Q: What does r²SCAN give for Ag₂Mg₃Sr₂ [C2/m]?
A: The ε″ (interband, 3 eV) is 4.5 and the ε″ (interband, 5 eV) is 2.0.

Q: What does r²SCAN give for Ga₈Ir₂Rh [C2/m]?
A: The ε″ (interband, 3 eV) is 17 and the ε″ (interband, 5 eV) is 12.

Q: What does r2SCAN+rVV10 give for NbBS [R-3m]?
A: The ε″ (interband, 3 eV) is 12 and the ε″ (interband, 5 eV) is 14.

Task: estimate the r²SCAN result for MnFeSi [P3m1].
Answer: ε″ (interband, 0.5 eV) 27, ε″ (interband, 0.75 eV) 25, ε″ (interband, 1 eV) 29, ε″ (interband, 1.25 eV) 28, ε″ (interband, 1.5 eV) 27 and ε″ (interband, 2 eV) 22

Task: estimate the r²SCAN result for PdS₆Zr₃ [R3̄].
Answer: ε″ (interband, 0.5 eV) 16, ε″ (interband, 0.75 eV) 14, ε″ (interband, 1 eV) 13, ε″ (interband, 1.25 eV) 15, ε″ (interband, 1.5 eV) 12 and ε″ (interband, 2 eV) 5.9

Q: What does r²SCAN give for TiZn₅Zr₂ [I4/mmm]?
A: The ε″ (interband, 0.5 eV) is 57, the ε″ (interband, 0.75 eV) is 41, the ε″ (interband, 1 eV) is 29, the ε″ (interband, 1.25 eV) is 28, the ε″ (interband, 1.5 eV) is 25 and the ε″ (interband, 2 eV) is 21.

Q: What does r²SCAN give for V2Ir9Cu [P4/mmm]?
A: The ε″ (interband, 3 eV) is 23 and the ε″ (interband, 5 eV) is 8.7.

Q: What does r²SCAN give for Al₂CuPd₉ [P4/mmm]?
A: The ε″ (interband, 0.5 eV) is 108, the ε″ (interband, 0.75 eV) is 64, the ε″ (interband, 1 eV) is 38, the ε″ (interband, 1.25 eV) is 27, the ε″ (interband, 1.5 eV) is 25 and the ε″ (interband, 2 eV) is 22.

Task: estimate the r²SCAN result for Sr2Cu2SbAs [P-6m2].
Answer: ε″ (interband, 0.5 eV) 0.48, ε″ (interband, 0.75 eV) 0.38, ε″ (interband, 1 eV) 0.34, ε″ (interband, 1.25 eV) 1.6, ε″ (interband, 1.5 eV) 2.8 and ε″ (interband, 2 eV) 15

Q: What does r²SCAN give for InNi₄Zr [F4̄3m]?
A: The ε″ (interband, 3 eV) is 15 and the ε″ (interband, 5 eV) is 8.8.

Q: What does r²SCAN give for ScPdSn [P-62m]?
A: The ε″ (interband, 3 eV) is 11 and the ε″ (interband, 5 eV) is 8.9.

Task: estimate the r²SCAN result for Cr₂W [Fd3̄m].
Answer: ε″ (interband, 0.5 eV) 92, ε″ (interband, 0.75 eV) 50, ε″ (interband, 1 eV) 38, ε″ (interband, 1.25 eV) 41, ε″ (interband, 1.5 eV) 37 and ε″ (interband, 2 eV) 39

Task: estimate the r²SCAN result for NdIrGe [Pnma].
Answer: ε″ (interband, 3 eV) 12 and ε″ (interband, 5 eV) 10

Q: What does r²SCAN give for CuGa₂LaRu [P4/nmm]?
A: The ε″ (interband, 0.5 eV) is 69, the ε″ (interband, 0.75 eV) is 49, the ε″ (interband, 1 eV) is 43, the ε″ (interband, 1.25 eV) is 30, the ε″ (interband, 1.5 eV) is 24 and the ε″ (interband, 2 eV) is 16.

Task: estimate the r²SCAN result for InNSc₂Ti [P4/mmm].
Answer: ε″ (interband, 3 eV) 15 and ε″ (interband, 5 eV) 7.1

Q: What does r²SCAN give for Au₅La₄Rh₂ [P2/m]?
A: The ε″ (interband, 3 eV) is 12 and the ε″ (interband, 5 eV) is 7.1.